manganese iron iridium phosphide (Mn₂FeIrP₂) (Pmc2₁) was studied in DFT-r2SCAN, where its 3p orbital population per P atom (occupied states) equals 3.8 and its EF-referenced center of mass of the occupied P 3p partial DOS equals -5.82 eV.
Within r2SCAN+rVV10, the (110) surface of zinc-blende MgSe (F-43m) (ending in MgSe over MgSe, from the bulk band edges) is found to have a surface electron affinity (EA) of 3.27 eV.
V₅Mo intermetallic (P3̄m1) was studied in DFT-r2SCAN, where its bulk resistivity times mean free path along the axis where the product is largest equals 9.09 ×10⁻¹⁶ Ω m².
Within DFT-r2SCAN, magnesium vanadium gallium carbide (MgV₄GaC₂) (P6̄m2) is found to have a lattice parameter a of 2.934 Å and a unit-cell parameter c of 13.39 Å.
CsGdZnTe3 (Cmcm) was studied in r2SCAN+rVV10, where its shear modulus equals 14.0 GPa, its elastic modulus (E) equals 34.8 GPa, its Poisson ratio (ν) equals 0.24, its ρ_calc equals 5.68 g/cm^3, its bulk modulus −V(∂P/∂V) equals 21.0 GPa and its universal anisotropic index equals 1.3. Measurements on CsGdZnTe3 (Cmcm) find a density of 5.679 g/cm³ (orthorhombic, 153 K, calculated from X-ray cell).
Within r2SCAN+D3(BJ)-ATM, NaLa₂TaS₄O₂ (P1) is found to have an orientationally averaged electronic relative permittivity εr,∞ of 5.812 and a polarization-averaged long-wavelength refractive index of 2.411.
protactinium arsenide (PaAs₂) (P4/nmm) was studied in DFT-r2SCAN, where its abs. cross section per particle volume (small sphere in water, 400–700 nm) equals 12 μm²/μm³ and its abs. cross section per particle volume (small sphere in water, 700–1350 nm) equals 4.2 μm²/μm³.
The (213̄0) face of barium tin oxide (BaSn₃O₄) (P6̄2c) (outermost layer Sn (out of Sn₂O₂), subsurface Sn and BaO, from the bulk band edges) was studied in DFT-HSE06, where its valence band maximum below the vacuum level equals 4.61 eV.
isoferroplatinum (FePt₃) was studied in WC (remark: not the ground state), where its magnetization M equals 1.06 Bohr magnetons per atom. As measured, FePt3 (disordered fcc, Fm-3m) has a saturation moment per atom of 1 μB (disordered by cold working, low temperature).
Within r2SCAN+rVV10, Y₂O₃(110) deposited on RbIO₃(112̄0) is found to have a work of separation per unit area of 0.922 J m⁻², a minimum interfacial distance of 2.10 Å and a dipole-induced potential shift at the interface of -0.798 eV.
ScNi₃Ga₂ intermetallic (P6/mmm) was studied in DFT-r2SCAN, where its volume equals 13.8 Å^3/atom.
RbKP3 (Fmmm) was studied in r2SCAN+rVV10, where its formation enthalpy equals -0.56 eV atom⁻¹.
rubidium actinium cobalt oxide (RbAc₂CoO₅) (P4/mbm) was studied in r2SCAN+U, where its minimum cobalt–oxygen bond distance d_min equals 1.84 Å, its minimum actinium–oxygen bond distance d_min equals 2.51 Å and its minimum rubidium–oxygen bond distance d_min equals 2.90 Å.
Within DFT-r2SCAN, VFe₅Al₄ intermetallic (P4/mmm) is found to have a free-carrier plasma frequency of 2.20 eV, an rms band velocity at the Fermi level of 2.77 ×10⁵ m/s, a product of electrical resistivity ρ and carrier mean free path λ of 30.5 ×10⁻¹⁶ Ω m², a ħω_p,min of 1.76 eV, a maximum plasma frequency of 2.39 eV and an electrical resistivity times electron mean free path (ρ·λ) for transport along the best axis of 25.3 ×10⁻¹⁶ Ω m².
Within DFT-r2SCAN, NbPd4In (C2/m) is found to have an ε″ (interband, 0.5 eV) of 67, an ε″ (interband, 0.75 eV) of 44, an ε″ (interband, 1 eV) of 33, an ε″ (interband, 1.25 eV) of 26, an ε″ (interband, 1.5 eV) of 23 and an ε″ (interband, 2 eV) of 25.
Within DFT-r2SCAN, NiRu3As4 (Pm) is found to have a free-carrier plasma frequency of 2.82 eV, an rms band velocity at the Fermi level of 3.88 ×10⁵ m/s, a product of electrical resistivity ρ and carrier mean free path λ of 25.9 ×10⁻¹⁶ Ω m², a ħω_p,min of 2.11 eV, a maximum plasma frequency of 3.59 eV and an electrical resistivity times electron mean free path (ρ·λ) for transport along the best axis of 14.8 ×10⁻¹⁶ Ω m².
actinium gold aluminum germanide (Ac₂Au₃Al₄Ge) (P4̄m2) was studied in DFT-r2SCAN, where its ε″ (interband, 3 eV) equals 16 and its ε″ (interband, 5 eV) equals 6.2.
Within r2SCAN+rVV10, C₁₆H₁₄O₁₀ (P1̄) is found to have a C45 of -3.8 GPa, a C46 of -3.8 GPa and a C56 of 3.4 GPa.
Within r2SCAN+rVV10, amorphous Ti56Al44 oxide (remark: a learned potential made the glass; this method failed its lab check; its conductivities tend to be low) is found to have a diffuson thermal conductivity (Allen-Feldman) at 300 K of 1.31 W/m·K and a coefficient of thermal diffusivity at 300 K of 0.506 mm²/s.
Within DFT-r2SCAN, barium zinc bismuth hydride (BaZnBiH) (P3m1) is found to have a conduction-band effective mass of 0.06 m_e.
Within r2SCAN+rVV10 with HSE06 band edges, ScPtSb(110) on Si(110) is found to have a band offset VBM(ScPtSb) − VBM(Si) of 0.68 eV and a band offset CBM(ScPtSb) − CBM(Si) of 0.34 eV.
Within PET-OMAD-S (machine-learned potential), rock-salt CdO (biaxially strained by -0.75% in the (110) plane) is found to have a strain energy Es of 0.906 meV per atom and a mean biaxial stress (tension positive) of -1.491 GPa.
Within r2SCAN+rVV10, Rb8IBr4Cl3 (R-3m) is found to have an energy above hull (E_hull) of 18 meV per atom, an E_coh of 3.17 eV atom⁻¹, a ρ_calc of 3.26 g/cm^3 and a ΔEf with SOC of -2.041 eV atom⁻¹.
VW₂ intermetallic (I4/mmm) was studied in DFT-r2SCAN, where its bulk modulus K equals 280 GPa.